Computed values

## MgTi$_{23}$O$_{40}$ (space group Cm, no. 8)
r2SCAN+U results
bulk modulus K: 179 GPa